First-principles data

γ-barium pentafluoroaluminate (P21) was studied in r2SCAN meta-GGA, where its n (E ∥ b) equals 1.483, its RI for light linearly polarised in the direction θ = 29° (from z), φ = 180° (from x) equals 1.488 and its RI for light linearly polarised in the direction θ = 61° (from z), φ = 0° (from x) equals 1.492.
Within r2SCAN meta-GGA, Sr3Ta6Si4O26 (P-62m) is found to have a n_o of 1.887 and a refractive index for light polarized along the c axis of 2.045.
Within r2SCAN meta-GGA, Ag2ZnSiSe4 (I-4) is found to have a n_o of 2.677 and a refractive index for light polarized along the c axis of 2.617.
Mg2CdZn2Te5 (I-4m2) was studied in r2SCAN meta-GGA, where its n_o equals 2.557 and its refractive index for light polarized along the c axis equals 2.517.
Within r2SCAN meta-GGA, BaSrMgP2 (Cmc21) is found to have a refractive index for polarisation parallel to the a-axis of 2.689, a n (E ∥ b) of 2.670 and a refractive index for light polarized along the c axis of 2.699.
Within r2SCAN meta-GGA, La2AgInS5 (Cmc21) is found to have a refractive index for polarisation parallel to the a-axis of 2.753, a n (E ∥ b) of 2.716 and a refractive index for light polarized along the c axis of 2.764.
Within r2SCAN and r2SCAN+rVV10, Al2SbP (P-4m2) is found to have a n_o of 2.969 and a refractive index for light polarized along the c axis of 3.016.
Ba4As2S (I-42d) was studied in r2SCAN meta-GGA, where its n_o equals 2.714 and its refractive index for light polarized along the c axis equals 2.773.